perovskite InCrO3; r2SCAN+rVV10 (remark: not the ground state); cell volume (Z = 4): 208.3 Å³
Na2TiWN4 (space group I-4, No. 82); r2SCAN; cell volume: 235.8 Å³; number of formula units Z: 2
Li3TlIn2O6 (space group C2/m); r2SCAN; cell volume (24 atoms): 270.0 Å³
LaFeAl2O6 (space group I-42m); r2SCAN (remark: not the ground state); cell volume: 201.2 Å³; number of atoms in the cell: 20; volume per atom: 10.06 Å³